Computed values

Calculations on LaHfCo [P4/nmm] with r²SCAN yield an electrons per atom (filled shells, Co 3d) of 7.9 and a band centre from the Fermi level (filled shells, Co 3d) of -1.72 eV.

With r²SCAN, we obtain for ErHg2 [P6/mmm] (remark: 4f levels left out) a calculated band gap of 0.00 eV.

With r²SCAN, we obtain for alpha-BiTaO4 a nearest neighbours (Ta–O) of 1.89 Å and a nearest neighbours (Bi–O) of 2.14 Å.

With r²SCAN, we obtain for LaYS3 [Pnma] (at 300 K) a lattice thermal conductivity within one 100 nm grain (a) of 1.6 W/(m K), a lattice thermal conductivity within one 100 nm grain (b) of 3.0 W/(m K) and a lattice thermal conductivity within one 100 nm grain (c) of 1.2 W/(m K).

With PBEsol, we obtain for Hf10Ga6C [P-31m] a density of states within about 0.4 eV of the Fermi level of 0.681 states/eV per atom.

Calculations on melt-quenched amorphous Hf22.9Ti6.2Al5.1O65.8 with r²SCAN (remark: a learned potential made the glass) yield a static dielectric constant of 19.189.

Calculations on Ba2CuGa3 [Pmm2] with r²SCAN yield a log moment slope with log volume of -0.50 and a hydrostatic bulk modulus of 40.6 GPa.

Calculations on CuO [C2/c] with r2SCAN+U yield a bulk modulus of 131 GPa.

Calculations on Y4CS2 [Cmmm] with r2SCAN+SOC yield a volume of 22.7 Å³/atom.

Calculations on K3NaMoWO8 [P3m1] ([11-20] axis strained by +1%, remaining dimensions unchanged) with r²SCAN (remark: without LO-TO splitting) yield a top optical phonon of 957 cm-1.

With r2SCAN+rVV10 shifted to the HSE06 gap, we obtain for Cs4Y3NpTe8 [R-3m] a refractive index at 589 nm (across c) of 2.83 and a refractive index at 589 nm (along c) of 2.56.

With r²SCAN, we obtain for Ca2ScAg2 [P4/mbm] a daylight through a 10 nm film of 32 %, a width of hyperbolic range of 0.00 eV and a mean interband ε2 from 800 to 2500 nm of 42.